Calculated properties

Compound & Space group & System & Theory & CBM effective mass [m₀] \\
\hline
MgBeCd4S6 & Cm, no. 8 & with the lattice vectors of MgBeHg4S6 & PBEsol & 0.19 \\